First-principles data

optPBE-vdW predicts that SnInO3 (space group P-31m) has a volume of the conventional unit cell of 178.1 Å³, a number of atoms in the cell of 10 and a volume per atom of 17.81 Å³.
DFT (PBEsol) gives Cu2GeSSe2 (space group Cmc21) a volume of the conventional unit cell of 481.1 Å³, a number of atoms in the cell of 24 and a volume per atom of 20.05 Å³.
r2SCAN+rVV10 gives MoBr2F (space group C2/m) a volume of the conventional unit cell (16 atoms) of 369.1 Å³.
DFT (PBEsol) gives post-perovskite MgGeO3 (space group Cmcm) a volume of the conventional unit cell (20 atoms) of 183.3 Å³ and a volume per atom of 9.163 Å³.